{"formula": "Al6GaZr", "sg": "#65", "xc": "DFT-r2SCAN", "incompressibility [GPa]": 92}